Computed values

DFT-PBE gives β-gallium monosulfide (space group P6_3/mmc) a conventional cell volume of 201.0 Å³, a number of atoms in the cell of 8 and a volume per atom of 25.13 Å³.
GFN1-xTB (tight binding) predicts that 3R graphite (carbon) has a conventional cell volume (hexagonal axes) of 51.32 Å³ and a number of atoms in the cell of 6.
SevenNet-l3i5 (machine-learned potential) predicts that HfSnO4 (space group P21/m) has a conventional cell volume of 143.4 Å³ and a number of formula units Z of 2.
SG4 predicts that Zn2Ge2Bi3As (space group C2) has a conventional cell volume (Z = 2) of 456.8 Å³ and a volume per atom of 28.55 Å³.
hybrid DFT (HSE06) gives ordered Sn0.75Ge0.25O2 (space group Immm) a conventional cell volume (24 atoms) of 271.7 Å³.
DFT (r2SCAN) gives cubic K2PtBr6 (space group Fm-3m) a conventional cell volume of 1118 Å³ and a number of atoms in the cell of 36.
PET-OMat-S (machine-learned potential) predicts that Ga2Zr (space group Cmmm) has a conventional cell volume (12 atoms) of 216.8 Å³.
r2SCAN+rVV10 predicts that SrCo2GeN (space group Cmcm) has a conventional cell volume (Z = 4) of 283.0 Å³.
DFT (r2SCAN) predicts that Fe2Ru3RhSn2 (space group I-42d) has a conventional cell volume (Z = 4) of 474.9 Å³.
DFT (r2SCAN) predicts that RhPmTe (space group F-43m) has a conventional cell volume of 288.6 Å³, a number of atoms in the cell of 12 and a volume per atom of 24.05 Å³.
optB86b-vdW predicts that infinite-layer CuCaO2 has a conventional cell volume (4 atoms) of 46.68 Å³.
CHGNet 0.3.0 (machine-learned potential) gives Zn2CdS3 (space group P3m1) a conventional cell volume (12 atoms) of 266.2 Å³.